Calculated properties

## Cr8AgO13 [R-3]
PBE+U results
volume of the unit cell (hexagonal axes): 737.9 Å³
number of formula units Z: 3

## Mg₆Cd₂₃SnSe₃₀ [P1, no. 1]
HSEsol results
volume of the unit cell (Z = 1): 1665 Å³

## ordered HfS₀.₅Se₁.₅ [P3m1, no. 156]
PBE+D3(BJ) results
volume of the unit cell (12 atoms): 282.2 Å³
volume per atom: 23.52 Å³

## Sr₃NiZn₂Sb₄ [Cm, no. 8]
r²SCAN results
volume of the unit cell (20 atoms): 545.4 Å³
volume per atom: 27.27 Å³

## Y₃Cu₄Ge₄ [Immm, no. 71]
r²SCAN results
volume of the unit cell (22 atoms): 385.0 Å³

## TiGaB [P6̄m2, no. 187]
r²SCAN results
volume of the unit cell: 36.50 Å³
number of atoms in the cell: 3

## Mg32Rh31PbSi32 [Cm]
r²SCAN results
volume of the unit cell (192 atoms): 2974 Å³

## Ti2Mo2S5Te3 [P3m1]
HSE06+D3(BJ) results
volume of the unit cell: 235.6 Å³
number of formula units Z: 1